First-principles data

| formula | symmetry | system | theory | remark | result |
|---|---|---|---|---|---|
| wurtzite GaN | P63mc | Sr on Ga's site | r²SCAN with HSE06 band edges | further charges may be stable | luminescence band width at 300 K for capture of an electron by the defect with charge 0 0.45 eV |
| rhombohedral K2ScTlI6 | R3, rhombohedral | Te_I (site 2 of 2), on 1 of 24 sublattice sites | r²SCAN+D3(BJ)-ATM | - | net magnetic moment of the simulation cell (spin only) 1 Bohr magnetons; largest single-site spin moment (m_max) 0.524 Bohr magnetons |